{"compound": "NaCaLaBr6", "space_group": "P3", "method": "AM05", "volume of the unit cell (9 atoms) [Å³]": 251.9}
{"compound": "α-TeVO4", "method": "PBEsol", "cell volume V (Z = 4) [Å³]": 294.4}